r2SCAN+rVV10 run on Ge48In11S25Se16 glass (remark: a learned potential made the glass; its conductivities tend to be high) finished: Cahill–Pohl κ_min at 300 K = 0.47 W/m-K, Cahill–Pohl κ_min(T → ∞) = 0.49 W/m-K, longitudinal sound speed c_L = 3.49 km s⁻¹, transverse speed of sound = 1.94 km s⁻¹
r2SCAN+rVV10 run on 26.6Al2O3-73.4TeO2 glass (mol%) (remark: a learned potential made the glass) finished: Cahill–Pohl κ_min at 300 K = 0.73 W/m-K, Cahill–Pohl κ_min(T → ∞) = 0.78 W/m-K, longitudinal sound speed c_L = 3.87 km s⁻¹, transverse speed of sound = 2.21 km s⁻¹
r2SCAN+rVV10 run on Si36B21N16H27 glass (density 2.011 g/cm³) (remark: a learned potential made the glass) finished: Cahill–Pohl κ_min at 300 K = 1.3 W/m-K, Cahill–Pohl κ_min(T → ∞) = 1.6 W/m-K, longitudinal sound speed c_L = 7.37 km s⁻¹, transverse speed of sound = 4.21 km s⁻¹
r2SCAN+rVV10 run on Si12C55H33 glass (density 2.372 g/cm³) (remark: a learned potential made the glass; the glass is under strong stress) finished: Cahill–Pohl κ_min at 300 K = 1.9 W/m-K, Cahill–Pohl κ_min(T → ∞) = 3.3 W/m-K, longitudinal sound speed c_L = 10.5 km s⁻¹, transverse speed of sound = 5.80 km s⁻¹
r2SCAN+rVV10 run on Sb18Ge15Se67 glass (remark: a learned potential made the glass; its conductivities tend to be high) finished: Cahill–Pohl κ_min at 300 K = 0.25 W/m-K, Cahill–Pohl κ_min(T → ∞) = 0.25 W/m-K, longitudinal sound speed c_L = 2.17 km s⁻¹, transverse speed of sound = 1.16 km s⁻¹
r2SCAN+rVV10 run on amorphous Zr51Ti49 oxide (remark: a learned potential made the glass) finished: Cahill–Pohl κ_min at 300 K = 1.2 W/m-K, Cahill–Pohl κ_min(T → ∞) = 1.4 W/m-K, longitudinal sound speed c_L = 6.31 km s⁻¹, transverse speed of sound = 3.29 km s⁻¹
r2SCAN+rVV10 run on Ge24Se55Te21 glass (remark: a learned potential made the glass; its conductivities tend to be high) finished: Cahill–Pohl κ_min at 300 K = 0.24 W/m-K, Cahill–Pohl κ_min(T → ∞) = 0.25 W/m-K, longitudinal sound speed c_L = 2.13 km s⁻¹, transverse speed of sound = 1.16 km s⁻¹
r2SCAN+rVV10 run on 68.3SnO2-24.2In2O3-7.5WO3 glass (mol%) (remark: a learned potential made the glass) finished: Cahill–Pohl κ_min at 300 K = 0.90 W/m-K, Cahill–Pohl κ_min(T → ∞) = 1.0 W/m-K, longitudinal sound speed c_L = 4.96 km s⁻¹, transverse speed of sound = 2.52 km s⁻¹
r2SCAN+rVV10 run on 78.5HfO2-10.5Al2O3-11ZrO2 glass (mol%) (remark: a learned potential made the glass) finished: Cahill–Pohl κ_min at 300 K = 0.98 W/m-K, Cahill–Pohl κ_min(T → ∞) = 1.1 W/m-K, longitudinal sound speed c_L = 5.16 km s⁻¹, transverse speed of sound = 2.65 km s⁻¹
r2SCAN+rVV10 run on Ge28Ga19Se53 glass (remark: a learned potential made the glass; its conductivities tend to be high) finished: Cahill–Pohl κ_min at 300 K = 0.38 W/m-K, Cahill–Pohl κ_min(T → ∞) = 0.39 W/m-K, longitudinal sound speed c_L = 2.94 km s⁻¹, transverse speed of sound = 1.63 km s⁻¹
r2SCAN+rVV10 run on 69.5Ta2O5-30.5ZrO2 glass (mol%) (remark: a learned potential made the glass) finished: Cahill–Pohl κ_min at 300 K = 0.79 W/m-K, Cahill–Pohl κ_min(T → ∞) = 0.86 W/m-K, longitudinal sound speed c_L = 4.22 km s⁻¹, transverse speed of sound = 2.29 km s⁻¹
r2SCAN+rVV10 run on 42.9Ta2O5-57.1SiO2 glass (mol%) (remark: a learned potential made the glass) finished: Cahill–Pohl κ_min at 300 K = 0.81 W/m-K, Cahill–Pohl κ_min(T → ∞) = 0.88 W/m-K, longitudinal sound speed c_L = 4.34 km s⁻¹, transverse speed of sound = 2.50 km s⁻¹
r2SCAN+rVV10 run on Sb34Ge31Te35 glass (remark: a learned potential made the glass; its conductivities tend to be high) finished: Cahill–Pohl κ_min at 300 K = 0.31 W/m-K, Cahill–Pohl κ_min(T → ∞) = 0.31 W/m-K, longitudinal sound speed c_L = 2.64 km s⁻¹, transverse speed of sound = 1.48 km s⁻¹
r2SCAN+rVV10 run on Ge24Ag9Te67 glass (remark: a learned potential made the glass; its conductivities tend to be high) finished: Cahill–Pohl κ_min at 300 K = 0.27 W/m-K, Cahill–Pohl κ_min(T → ∞) = 0.28 W/m-K, longitudinal sound speed c_L = 2.46 km s⁻¹, transverse speed of sound = 1.29 km s⁻¹
r2SCAN+rVV10 run on amorphous Nb73La20Si7 oxide (remark: a learned potential made the glass) finished: Cahill–Pohl κ_min at 300 K = 0.79 W/m-K, Cahill–Pohl κ_min(T → ∞) = 0.86 W/m-K, longitudinal sound speed c_L = 4.42 km s⁻¹, transverse speed of sound = 2.36 km s⁻¹
r2SCAN+rVV10 run on an amorphous solid of 50.4% CaO, 27.3% Al2O3, 9.2% BaO, 2.2% Y2O3, 4.8% B2O3, 6.2% MgO by moles (remark: a learned potential made the glass) finished: Cahill–Pohl κ_min at 300 K = 1.0 W/m-K, Cahill–Pohl κ_min(T → ∞) = 1.2 W/m-K, longitudinal sound speed c_L = 5.97 km s⁻¹, transverse speed of sound = 3.19 km s⁻¹
r2SCAN+rVV10 run on 53.2Ta2O5-22.9Bi2O3-16.5ZnO-7.3Al2O3 glass (mol%) (remark: a learned potential made the glass) finished: Cahill–Pohl κ_min at 300 K = 0.73 W/m-K, Cahill–Pohl κ_min(T → ∞) = 0.78 W/m-K, longitudinal sound speed c_L = 3.88 km s⁻¹, transverse speed of sound = 2.12 km s⁻¹
r2SCAN+rVV10 run on 33.5SnO2-32.4ZnO-25.9MgO-8.1Ga2O3 glass (mol%) (remark: a learned potential made the glass) finished: Cahill–Pohl κ_min at 300 K = 1.0 W/m-K, Cahill–Pohl κ_min(T → ∞) = 1.2 W/m-K, longitudinal sound speed c_L = 5.47 km s⁻¹, transverse speed of sound = 2.82 km s⁻¹
r2SCAN+rVV10 run on 61Ta2O5-29Bi2O3-10Al2O3 glass (mol%) (remark: a learned potential made the glass) finished: Cahill–Pohl κ_min at 300 K = 0.68 W/m-K, Cahill–Pohl κ_min(T → ∞) = 0.73 W/m-K, longitudinal sound speed c_L = 3.66 km s⁻¹, transverse speed of sound = 1.97 km s⁻¹
r2SCAN+rVV10 run on Sb56Ge8S36 glass (remark: a learned potential made the glass; its conductivities tend to be high) finished: Cahill–Pohl κ_min at 300 K = 0.33 W/m-K, Cahill–Pohl κ_min(T → ∞) = 0.34 W/m-K, longitudinal sound speed c_L = 2.67 km s⁻¹, transverse speed of sound = 1.51 km s⁻¹
r2SCAN+rVV10 run on As30Ge11Te59 glass (remark: a learned potential made the glass; its conductivities tend to be high) finished: Cahill–Pohl κ_min at 300 K = 0.24 W/m-K, Cahill–Pohl κ_min(T → ∞) = 0.24 W/m-K, longitudinal sound speed c_L = 2.18 km s⁻¹, transverse speed of sound = 1.17 km s⁻¹
r2SCAN+rVV10 run on 66.7SiO2-33.3Ta2O5 glass (mol%) (remark: a learned potential made the glass) finished: Cahill–Pohl κ_min at 300 K = 0.80 W/m-K, Cahill–Pohl κ_min(T → ∞) = 0.87 W/m-K, longitudinal sound speed c_L = 4.28 km s⁻¹, transverse speed of sound = 2.49 km s⁻¹
r2SCAN+rVV10 run on C92H8 glass (density 3.156 g/cm³) (remark: a learned potential made the glass; the glass is under strong stress) finished: Cahill–Pohl κ_min at 300 K = 1.8 W/m-K, Cahill–Pohl κ_min(T → ∞) = 6.2 W/m-K, longitudinal sound speed c_L = 16.1 km s⁻¹, transverse speed of sound = 10.2 km s⁻¹
r2SCAN+rVV10 run on SiO1.24N0.507 glass (remark: a learned potential made the glass; the cells have voids) finished: Cahill–Pohl κ_min at 300 K = 1.2 W/m-K, Cahill–Pohl κ_min(T → ∞) = 1.5 W/m-K, longitudinal sound speed c_L = 7.20 km s⁻¹, transverse speed of sound = 4.25 km s⁻¹